Calculated properties

We ran r2SCAN on Eu₄LiB₃N₆ in Im3̄m, #229 and found that its highest NQR transition frequency for N is 0.242 MHz. When the lithium yttrium copper phosphide LiYCu₂P₂ in P3̄m1, #164 is calculated with r2SCAN, the highest NQR transition frequency for Cu is 9.62 MHz, the principal component of the electric field gradient at the phosphorus site is -0.17 ×10²¹ V/m² and the ηQ(P) is 0.00. We ran r2SCAN on the rubidium barium rhodium hydride RbBaRhH₆ in F4̄3m, #216 and found that its highest NQR transition frequency for H is 0.053 MHz. When Cs2KTlCl6 in Fm-3m is calculated with r2SCAN+rVV10, the highest NQR transition frequency for Cl is 11.8 MHz. We ran r2SCAN on Ba2CaWO6 in Fm-3m and found that its highest NQR transition frequency for O is 0.064 MHz. We ran r2SCAN+U on Mn₃Cr₄CmO₁₂ in Im3̄, #204 and found that its highest NQR transition frequency for O is 1.06 MHz. We ran r2SCAN+U on the silver copper manganese oxide AgCu₃Mn₄O₁₂ in Im3̄, #204 and found that its highest NQR transition frequency for O is 1.29 MHz. When Pu2RuPt3Si4 in P-4m2 is calculated with r2SCAN, the highest NQR transition frequency for Ru is 12.8 MHz. We ran r2SCAN+U on Cu3MgMn4O12 in Im-3 and found that its highest NQR transition frequency for O is 1.49 MHz.